First-principles data

## MgTi5N6 in C2/m
PBEsol+DMFT at 600 K, paramagnetic results
mass enhancement by DMFT: 1.18
electronic heat capacity coefficient γ by DMFT, per formula unit: 12.2 mJ/(mol K²)
instantaneous local moment by DMFT: 1.41 μB
lasting local moment by DMFT: 0.10 μB
paramagnet's gap by DMFT: 0.0 eV

## Sc4TiN5 in I4/mmm
r2SCAN+DMFT at 600 K, paramagnetic results
mass enhancement by DMFT: 1.09
electronic heat capacity coefficient γ by DMFT, per formula unit: 3.7 mJ/(mol K²)
instantaneous local moment by DMFT: 1.341 μB
lasting local moment by DMFT: 0.07 μB
paramagnet's gap by DMFT: 0.0 eV